Simulation summary

Task: estimate the r2SCAN meta-GGA result for B19 MoRh [Pmma].
Answer: field gradient Vzz (Mo) -4.92 ×10²¹ V/m², field gradient's asymmetry (Mo) 0.05, quadrupole coupling size (Mo) 2.62 MHz, highest NQR line (Mo) 0.785 MHz, field gradient Vzz (Rh) 1.67 ×10²¹ V/m² and field gradient's asymmetry (Rh) 0.76

Task: estimate the r2SCAN+SOC result for electrons in BiZnO3 [R3] (remark: The undoped crystal's own electrons and holes change the coefficient by 10 μV/K or more up to 10¹⁸ per cm³ at 600 K and up to 10¹⁹ at 900 K, and the second set's often at heavier doping and lower temperature too. Those values hang on the gap, and on giving electrons and holes the same relaxation time. r2SCAN usually makes a gap too narrow. HSE06 gives these bands a gap of 1.46 eV).
Answer: Seebeck coefficient at 600 K (doping 1e+18 per cm³) -600 μV/K, Seebeck coefficient at 600 K (doping 1e+19 per cm³) -418 μV/K, Seebeck coefficient at 600 K (doping 1e+20 per cm³) -228 μV/K and Seebeck coefficient at 600 K (doping 1e+21 per cm³) -79 μV/K

Task: estimate the r2SCAN+rVV10 result for C10H10ClCrNO3 [P-1].
Answer: elastic constant (C45) 1.5 GPa, elastic constant (C46) 3.6 GPa and elastic constant (C56) -1.5 GPa

Q: What does r2SCAN meta-GGA give for cubic Li3RhAl4 [Im-3m]?
A: The bulk modulus is 90 GPa.

Task: estimate the PBEsol+D3 result for tetragonal AgAuAl2S4 [I-4].
Answer: bulk modulus 86 GPa

Task: estimate the r2SCAN+U result for orthorhombic Co2O3F [Cmce].
Answer: field gradient Vzz (F) -9.64 ×10²¹ V/m² and field gradient's asymmetry (F) 0.64

Task: estimate the r2SCAN+rVV10 result for C12H10Cl2N2O6 [P-1].
Answer: bulk modulus 23 GPa

Q: What does DFT-LDA give for monoclinic K2Cd2SPo2 [C2/m]?
A: The highest zone-centre vibration of the computed cell is 316.0 cm⁻¹.

Q: What does HSE06 hybrid DFT give for monoclinic Sr2PdIrO6 [C2/m]?
A: The calculated band gap is 1.74 eV.

Q: What does HSE06 hybrid DFT give for monoclinic RbPaOCl4 [C2/m]?
A: The calculated band gap is 4.50 eV.

Q: What does r2SCAN and r2SCAN+rVV10 give for monoclinic Tl4SiS4 [Cc] (remark: signs depend on the cell's orientation)?
A: The electrons' part of the Pockels coefficient (r11) is -1.32 pm/V, the electrons' part of the Pockels coefficient (r31) is -0.13 pm/V, the electrons' part of the Pockels coefficient (r13) is -0.40 pm/V, the electrons' part of the Pockels coefficient (r51) is -0.38 pm/V, the electrons' part of the Pockels coefficient (r42) is -0.89 pm/V and the electrons' part of the Pockels coefficient (r62) is -0.01 pm/V.

Task: estimate the r2SCAN+rVV10 result for orthorhombic BaCuVTe3 [Cmcm].
Answer: quadrupole coupling size (Cu) 7.64 MHz, highest NQR line (Cu) 4.32 MHz, field gradient Vzz (V) -4.00 ×10²¹ V/m², field gradient's asymmetry (V) 0.37, quadrupole coupling size (V) 5.03 MHz and highest NQR line (V) 1.06 MHz

Task: estimate the DFT-LDA result for the (010) surface of Bi2S2Se [Immm] (5.5 Å film) (remark: doubtful: it includes the strain energy of another functional's geometry).
Answer: surface energy 0.22 J/m2

Q: What does r2SCAN and r2SCAN+rVV10 give for CaYAuTe3 [P21/m]?
A: The highest polar longitudinal frequency is 201 cm-1.

Task: estimate the DFT (PBEsol) result for trigonal AsNO [P32].
Answer: lowest optical phonon at the zone centre (negative if imaginary) 130.9 cm⁻¹, mean electronic relative permittivity 4.621, long-wavelength refractive index (mean over directions) 2.150 and birefringence (extraordinary less ordinary index) 0.078

Task: estimate the r2SCAN+rVV10 with HSE06 band edges result for a H interstitial defect (H_i) in monoclinic As2SeS2 [P21/c].
Answer: transition level above valence band (+1/-1) 1.34 eV and transition level below conduction band (+1/-1) 0.45 eV

Q: What does HSE06 hybrid DFT give for the (11-20) face of rhombohedral TaVCrC2 [R3m] (8.9-Å-thick slab)?
A: The calculated band gap is 0.00 eV.

Q: What does r2SCAN+U give for trigonal NiSbAsO6 [P-31c]?
A: The sizes of spin moments (with spin-orbit coupling, Ni) is 1.76 μB.

Task: estimate the strained cells' stresses (r2SCAN+rVV10) result for PbS3 [P21/m].
Answer: longitudinal modulus, as AMSET was given it 37 GPa

Task: estimate the r2SCAN meta-GGA result for triclinic TaNb3Mo [P-1].
Answer: unscreened plasma energy of free electrons 6.50 eV, least unscreened plasma energy over polarisations 5.82 eV, lowest plasmon 10.56 eV, plasmonic quality −ε1/ε2 at 633 nm 0.12, sunlight absorbed by an opaque piece 33 % and daylight through a 10 nm film 20 %

Q: What does DD-RSH-CAM give for a S monovacancy (VS) in orthorhombic ordered BaSe0.25S0.75 [Cmmm] (Wyck. 4e, frac. coords [0.25, 0.25, 0]) (remark: further charges may be stable)?
A: The transition level above valence band (+2/+1) is 2.36 eV, the transition level below conduction band (+2/+1) is 1.36 eV, the transition level above valence band (+1/0) is 3.49 eV and the transition level below conduction band (+1/0) is 0.22 eV.

Q: What does r2SCAN+rVV10 shifted to the HSE06 gap give for monoclinic C8H10K2O10 [P21/c]?
A: The refractive index at long wavelengths is 1.59, the electronic permittivity is 2.53, the refractive index at 589 nm is 1.60, the birefringence at long wavelengths is 0.119, the birefringence at 589 nm is 0.126 and the Abbe number is 63.

Q: What does PET-OMat-S (machine-learned potential) give for tetragonal Cr4MgGa [P4/nmm] (remark: not the ground state)?
A: The lowest optical phonon at the zone centre (negative if imaginary) is 54.28 cm⁻¹.

Task: estimate the r2SCAN with HSE06 band edges result for Ba on the In site (BaIn) in tetragonal Ba3In2O6 [I4/mmm] (remark: further charges may be stable).
Answer: transition level above valence band (+1/-1) 0.69 eV and transition level below conduction band (+1/-1) 1.40 eV

Q: What does r2SCAN shifted to the HSE06 gap give for trigonal FrLa(SeO4)2 [P-3]?
A: The refractive index at long wavelengths is 1.62, the electronic permittivity is 2.61, the refractive index at 589 nm is 1.63, the birefringence at long wavelengths is 0.027, the birefringence at 589 nm is 0.028 and the Abbe number is 53.

Q: What does LC-ωPBE give for rhombohedral Pb3MgSnS5 [R3m]?
A: The calculated band gap is 4.26 eV.

Q: What does r2SCAN meta-GGA give for the (100) surface of Ba4Si4C3 [P21]?
A: The surface energy is 0.54 J/m2.

Task: estimate the HSE06 hybrid DFT result for a H interstitial defect (H_i) in amorphous tin-oxygen (33.3 at.% Sn and 66.7 at.% O) (site-averaged, E_F at the VBM, chemical potential referenced to molecular H2) (remark: this method failed its lab check; a learned potential made the glass).
Answer: formation energy (charge +1) -3.64 eV

Task: estimate the r2SCAN meta-GGA result for Hf3TiTa4Si9P3S4 [P4mm].
Answer: volume 15.7 Å³/atom

Q: What does r2SCAN meta-GGA give for tetragonal Ca2ScAg2 [P4/mbm]?
A: The field gradient Vzz (Ca) is -1.36 ×10²¹ V/m², the field gradient's asymmetry (Ca) is 0.46, the quadrupole coupling size (Ca) is 1.34 MHz, the highest NQR line (Ca) is 0.281 MHz, the field gradient Vzz (Sc) is 1.73 ×10²¹ V/m² and the field gradient's asymmetry (Sc) is 0.00.

Task: estimate the strained cells' levels (r2SCAN, without spin-orbit coupling) result for columbite CaNb2O6.
Answer: electrons' deformation potential 1.2 eV

Task: estimate the PET-OMat-S (machine-learned potential) result for tetragonal TaCoPtZn [I-4m2].
Answer: lowest optical phonon at the zone centre (negative if imaginary) 112.5 cm⁻¹